Task: estimate the r²SCAN result for CrSn2 [#70].
Answer: unit-cell volume 910.3 Å³ and number of formula units Z 16

Q: What does PBE give for ferroelectric lithium tantalate?
A: The cell volume V (hexagonal axes, 30 atoms) is 327.3 Å³ and the volume per atom is 10.91 Å³.

Q: What does r²SCAN give for Al5Co2IrNiPt [#8] (remark: doubtful)?
A: The volume of the unit cell (40 atoms) is 508.0 Å³.

Q: What does r²SCAN give for Au3GaMg4 [#166]?
A: The unit cell volume (hexagonal axes) is 422.7 Å³, the number of formula units Z is 3 and the volume per atom is 17.61 Å³.

Task: estimate the vdW-DF-cx result for β-RuTa.
Answer: unit-cell volume 31.10 Å³ and number of formula units Z 1

Q: What does BEEF-vdW give for BN3Sr2Zn [#123]?
A: The unit cell volume (Z = 1) is 115.3 Å³ and the volume per atom is 16.48 Å³.

Task: estimate the GFN1-xTB (tight binding) result for AlGaP2 [#156].
Answer: unit cell volume 87.72 Å³ and number of formula units Z 1

Q: What does PET-MAD-S 1.6 (machine-learned potential) give for BiLaS [#129]?
A: The unit-cell volume (6 atoms) is 170.6 Å³.

Q: What does r²SCANh give for Bi12HfO20 [I23]?
A: The unit cell volume is 1074 Å³ and the number of atoms in the cell is 66.

Task: estimate the HSEsol result for Nb2Ni [Fmmm].
Answer: cell volume (12 atoms) 178.4 Å³ and volume per atom 14.87 Å³

Task: estimate the PBEsol result for HgScAu2Si2 [P-6m2].
Answer: cell volume V 107.2 Å³ and number of formula units Z 1

Q: What does HSE06 give for RbTaTeO6 [P-31c]?
A: The unit cell volume is 307.6 Å³ and the number of atoms in the cell is 18.